DFT results

Within DFT (PBEsol), GeSn3TeSe3 (Imma, orthorhombic) (Imma atomic arrangement with 50% mixed pairs) (remark: doubtful: the cells may differ in a second way, such as a distortion that only some of them made, so their differences needn't come from the stated change) is found to have a ΔE vs. Amm2 order of 17.55 meV atom⁻¹.